1. MgNb2O4 (space group Pbcm): PBEsol conventional cell volume 309.4 Å³, number of atoms in the cell 28, volume per atom 11.05 Å³
2. Al4B4Sb5As3 (space group P3m1): WC unit cell volume (16 atoms) 343.5 Å³
3. Ti2Br5F (space group Amm2): HSE06+D3 unit cell volume (16 atoms) 459.7 Å³
4. Ba4AuPSeS (space group Pm): r2SCAN cell volume (16 atoms) 572.0 Å³
5. Tl3AgICl3 (space group R3m): r2SCAN+rVV10 cell volume (hexagonal axes, 24 atoms) 697.4 Å³
6. L12 TaRh3: HSE06 cell volume (4 atoms) 56.99 Å³
7. Zn2LaSi2 (space group P4/mmm): PET-OMAD-S (machine-learned potential) volume of the conventional unit cell (5 atoms) 89.97 Å³
8. TiV4MoO9 (space group P321): HSE06 unit-cell volume 309.9 Å³, number of formula units Z 2
9. TaNb3Mo4 (space group Pmm2): HSE06 unit-cell volume 134.6 Å³, number of formula units Z 1, volume per atom 16.82 Å³
10. Re2NiSn3 (space group Cmmm): SevenNet-0 (machine-learned potential) unit cell volume (12 atoms) 239.4 Å³
11. ZrSnO3 (space group P21/c): HSE06 unit-cell volume (20 atoms) 284.8 Å³
12. Li4Pt2AlPb (space group I-42d): r2SCAN unit cell volume (Z = 4) 485.4 Å³, volume per atom 15.17 Å³
13. rhombohedral LaGaO3 (space group R-3c): r2SCAN unit cell volume (hexagonal axes, Z = 6) 353.7 Å³, volume per atom 11.79 Å³
14. PbB4O7 (space group Pmn21): r2SCAN+rVV10 conventional cell volume (24 atoms) 203.5 Å³
15. Be2(BO3)(OH) (space group Pbca): HSE06 unit cell volume 529.9 Å³, number of atoms in the cell 64
16. Fe2CoPd (space group Cmmm): PBEsol cell volume V (Z = 4) 193.4 Å³